r2SCAN+rVV10 predicts that SrEu2AsCl3 (P4/mmm) has a ΔE_hull of 49 meV atom⁻¹, a cohesive energy per atom of 4.30 eV/atom, a total DOS at the Fermi energy of 0.04 per eV per atom, a band value of the electronic specific heat coefficient of 0.77 mJ/(mol K²) and a ρ of 4.48 g/cm³.
r2SCAN predicts that Ca3MgAl (Cmcm) has a ΔE_hull of 44 meV atom⁻¹, a cohesive energy per atom of 2.44 eV/atom, a total DOS at the Fermi energy of 0.66 per eV per atom, a band value of the electronic specific heat coefficient of 7.75 mJ/(mol K²) and a ρ of 1.85 g/cm³.
r2SCAN gives Cr4CoIr3 (I4/mmm) a ΔE_hull of 72 meV atom⁻¹, a cohesive energy per atom of 5.12 eV/atom, a total DOS at the Fermi energy of 1.24 per eV per atom, a band value of the electronic specific heat coefficient of 23.36 mJ/(mol K²), a ρ of 13.32 g/cm³ and a formation energy with SOC of -0.118 eV/atom.
r2SCAN predicts that LaTa2Fe9 (R-3m) has a ΔE_hull of 84 meV atom⁻¹, a cohesive energy per atom of 5.11 eV/atom, a total DOS at the Fermi energy of 0.65 per eV per atom, a band value of the electronic specific heat coefficient of 18.4 mJ/(mol K²), a ρ of 9.72 g/cm³ and a formation energy with SOC of 0.038 eV/atom.
r2SCAN predicts that Sc3Mg3CuGe2 (P-62m) has a ΔE_hull of 0.0 meV atom⁻¹, a cohesive energy per atom of 3.76 eV/atom, a total DOS at the Fermi energy of 0.29 per eV per atom, a band value of the electronic specific heat coefficient of 6.12 mJ/(mol K²) and a ρ of 4.06 g/cm³.
r2SCAN predicts that Pa2U2Se7 (Imm2) has a ΔE_hull of 14 meV atom⁻¹, a cohesive energy per atom of 5.41 eV/atom, a total DOS at the Fermi energy of 0.23 per eV per atom, a band value of the electronic specific heat coefficient of 6.1 mJ/(mol K²), a ρ of 8.91 g/cm³ and a formation energy with SOC of -1.635 eV/atom.
r2SCAN predicts that AgAuSe (C2/m) has a ΔE_hull of 7 meV atom⁻¹, a cohesive energy per atom of 3.07 eV/atom, a total DOS at the Fermi energy of 0.06 per eV per atom, a band value of the electronic specific heat coefficient of 0.45 mJ/(mol K²), a ρ of 9.22 g/cm³ and a formation energy with SOC of -0.117 eV/atom.
r2SCAN predicts that Pd4GeSi (Pnma) has a ΔE_hull of 2 meV atom⁻¹, a cohesive energy per atom of 4.78 eV/atom, a total DOS at the Fermi energy of 0.21 per eV per atom, a band value of the electronic specific heat coefficient of 2.94 mJ/(mol K²) and a ρ of 9.96 g/cm³.
r2SCAN gives Mg3CuZn2 (Cmcm) a ΔE_hull of 92 meV atom⁻¹, a cohesive energy per atom of 2.05 eV/atom, a total DOS at the Fermi energy of 0.28 per eV per atom, a band value of the electronic specific heat coefficient of 4.02 mJ/(mol K²) and a ρ of 4.29 g/cm³.
r2SCAN+U+rVV10 predicts that Cs3AgMn2Cl9 (P-3m1) has a ΔE_hull of 4 meV atom⁻¹, a total DOS at the Fermi energy of 0.13 per eV per atom, a band value of the electronic specific heat coefficient of 4.5 mJ/(mol K²) and a ρ of 3.94 g/cm³.
r2SCAN+rVV10 predicts that LaCuI (P-3m1) has a ΔE_hull of 33 meV atom⁻¹, a cohesive energy per atom of 4.17 eV/atom, a total DOS at the Fermi energy of 0.54 per eV per atom, a band value of the electronic specific heat coefficient of 3.84 mJ/(mol K²), a ρ of 5.98 g/cm³ and a formation energy with SOC of -0.894 eV/atom.
r2SCAN gives Zr4GaN2 (Cmcm) a ΔE_hull of 35 meV atom⁻¹, a cohesive energy per atom of 6.40 eV/atom, a total DOS at the Fermi energy of 0.34 per eV per atom, a band value of the electronic specific heat coefficient of 5.60 mJ/(mol K²) and a ρ of 7.01 g/cm³.
r2SCAN+rVV10 gives Cs2Tl2Te2Se (C2/m) a ΔE_hull of 43 meV atom⁻¹, a cohesive energy per atom of 2.77 eV/atom, a total DOS at the Fermi energy of 0.08 per eV per atom, a band value of the electronic specific heat coefficient of 1.26 mJ/(mol K²), a ρ of 5.63 g/cm³ and a formation energy with SOC of -0.764 eV/atom.
r2SCAN gives Y2Al3Si4 (Cmce) a ΔE_hull of 74 meV atom⁻¹, a cohesive energy per atom of 4.57 eV/atom, a total DOS at the Fermi energy of 0.27 per eV per atom, a band value of the electronic specific heat coefficient of 5.85 mJ/(mol K²) and a ρ of 3.76 g/cm³.
r2SCAN gives ZrTa2AlC2 (P63/mmc) a ΔE_hull of 6 meV atom⁻¹, a cohesive energy per atom of 7.48 eV/atom, a total DOS at the Fermi energy of 0.24 per eV per atom, a band value of the electronic specific heat coefficient of 3.30 mJ/(mol K²), a ρ of 10.02 g/cm³ and a formation energy with SOC of -0.745 eV/atom.
r2SCAN predicts that TbAsS (Pnma) has a ΔE_hull of 0.0 meV atom⁻¹, a total DOS at the Fermi energy of 0.005 per eV per atom, a band value of the electronic specific heat coefficient of 0.036 mJ/(mol K²) and a ρ of 7.03 g/cm³.